| Compound | Space group | Case | Functional | Adsorption energy of H2O predicted by a machine-learned interatomic potential on its own optimized structure, with no DFT optimization [eV] | Adsorption energy of NH3 predicted by a machine-learned interatomic potential on its own optimized structure, with no DFT optimization [eV] | E_ads(H2O) − E_ads(NH3) (MLIP energies, MLIP-relaxed geometry, no DFT relaxation) [eV] |
|---|---|---|---|---|---|---|
| RuB2 | P6_3/mmc | (10-10) slab, slab: large | learned potential, on a structure that it relaxed and DFT didn't | -0.81 | -1.76 | 0.95 |